Simulation summary

r2SCAN+rVV10 gives the (10-1) surface of PdTe<sub>5</sub> [P2/m] a γ<sub>surf</sub> of 0.4 J/m^2. r2SCAN predicts that the (10-11) surface of LiRhPd<sub>3</sub>Zn<sub>3</sub> [R-3m] has a γ<sub>surf</sub> of 1.5 J/m^2. r2SCAN predicts that the (100) surface of Pd6Se [Pnma] has a γ<sub>surf</sub> of 1.1 J/m^2. r2SCAN+U predicts that the (100) surface of CaCo<sub>3</sub>(P<sub>2</sub>O<sub>7</sub>)<sub>2</sub> [P2<sub>1</sub>/c] (terminated by O (out of PO) over half a plane of Ca, P (out of PO) and O) has a γ<sub>surf</sub> of 0.8 J/m^2. r2SCAN gives the (10-10) surface of La<sub>3</sub>FeGaS<sub>7</sub> [P6<sub>3</sub>] (terminated by half a plane of Fe over 2 S) a γ<sub>surf</sub> of 0.7 J/m^2. PET-MAD-S 1.6 (machine-learned potential) predicts that the (100) surface of WRh [Pmma] (film 8.8 angstroms in thickness) has a γ<sub>surf</sub> of 2.8 J/m^2. r2SCAN predicts that the (0001) surface of Ca<sub>2</sub>Mg(CO<sub>3</sub>)<sub>3</sub> [P31c] has a γ<sub>surf</sub> of 0.8 J/m^2. r2SCAN predicts that the (100) surface of Na<sub>3</sub>SrTa<sub>4</sub>O<sub>12</sub> [Im-3] has a γ<sub>surf</sub> of 1.3 J/m^2. r2SCAN gives the (100) surface of CeNi2Si2 [I4/mmm] (8.0 Å film) (remark: doubtful: it includes the strain energy of another functional's geometry) a γ<sub>surf</sub> of 1.7 J/m^2. WC gives the (001) surface of PBr5 [Pbcm] (8.4 Å film) (remark: doubtful: it includes the strain energy of another functional's geometry) a γ<sub>surf</sub> of 0.1 J/m^2. r2SCAN gives the (100) surface of BiAsS<sub>3</sub> [Pna2<sub>1</sub>] a γ<sub>surf</sub> of 0.1 J/m^2. LDA gives the (010) surface of Zr<sub>8</sub>N<sub>2</sub>O [C2/m] (film 11.5 angstroms in thickness) (remark: doubtful: it includes the strain energy of another functional's geometry) a γ<sub>surf</sub> of 2.4 J/m^2. r2SCAN predicts that the (110) surface of Cu<sub>2</sub>C<sub>3</sub>S<sub>3</sub> [P-1] (terminated by half a plane of Cu over S) has a γ<sub>surf</sub> of 0.2 J/m^2. r2SCAN gives the (100) surface of Nb<sub>7</sub>Ga<sub>24</sub>Bi [P4/mmm] a γ<sub>surf</sub> of 0.8 J/m^2. r2SCAN+U gives the (10-1) surface of Fe<sub>2</sub>O(SO<sub>4</sub>)<sub>2</sub> [C2/m] a γ<sub>surf</sub> of 0.5 J/m^2. r2SCAN predicts that the (10-12) surface of Y2ZrBi2Se [P63/mmc] (remark: perhaps lowered by a distortion) has a γ<sub>surf</sub> of 0.8 J/m^2. r2SCAN predicts that the (110) surface of Zn2NCl [Pna21] has a γ<sub>surf</sub> of 0.7 J/m^2. r2SCAN predicts that the (30-31) surface of δ-MoN [P6<sub>3</sub>mc] has a γ<sub>surf</sub> of 2.5 J/m^2. r2SCAN predicts that the (11-2) surface of CaGe(PO<sub>4</sub>)<sub>2</sub> [C2/m] (terminated by O over O) has a γ<sub>surf</sub> of 0.7 J/m^2. r2SCAN predicts that the (110) surface of YHf4Ru5 [P4/mmm] (6.9 Å film) has a γ<sub>surf</sub> of 2.4 J/m^2. HSE03 predicts that the (010) surface of TiMoAl<sub>2</sub> [Imm2] (film 12.6 angstroms in thickness) (remark: doubtful: it includes the strain energy of another functional's geometry) has a γ<sub>surf</sub> of 2.0 J/m^2. PBEsol predicts that the (20-27) surface of Mo2Tc2C3 [P63/mmc] has a γ<sub>surf</sub> of 3.6 J/m^2. r2SCAN gives the (110) surface of TiIrGe [Ima2] a γ<sub>surf</sub> of 1.7 J/m^2. RPBE gives the (100) surface of BiIn<sub>4</sub>Te<sub>3</sub> [I4/mmm] a γ<sub>surf</sub> of 0.1 J/m^2. r2SCAN+rVV10 predicts that the (001) surface of ZnIn<sub>2</sub>SeS<sub>3</sub> [P2/m] (terminated by Se over S) has a γ<sub>surf</sub> of 0.1 J/m^2. PBEsol predicts that the (11-20) surface of Sn<sub>2</sub>GeSe<sub>3</sub> [P3m1] (film 8.2 angstroms in thickness) has a γ<sub>surf</sub> of 0.3 J/m^2. r2SCAN+rVV10 predicts that the (010) surface of ScSe2 [P-1] (ending in Se over Se and Sc) has a γ<sub>surf</sub> of 0.2 J/m^2. r2SCAN predicts that the (10-12) surface of Ti<sub>3</sub>GeN<sub>2</sub> [P6<sub>3</sub>/mmc] has a γ<sub>surf</sub> of 1.8 J/m^2. PET-MAD-S 1.6 (machine-learned potential) predicts that the (10-10) surface of Ca<sub>2</sub>Cu<sub>3</sub> [P-3m1] (film 10.6 angstroms in thickness) has a γ<sub>surf</sub> of 1.1 J/m^2. r2SCAN predicts that the (110) surface of CuAlCr<sub>4</sub>S<sub>8</sub> [F-43m] has a γ<sub>surf</sub> of 0.9 J/m^2. r2SCAN predicts that the (118) surface of Ca2ScPt7As3 [I-4m2] has a γ<sub>surf</sub> of 1.2 J/m^2. r2SCAN predicts that the (031) surface of Gd<sub>2</sub>Ni<sub>8</sub>P [Amm2] has a γ<sub>surf</sub> of 2.0 J/m^2.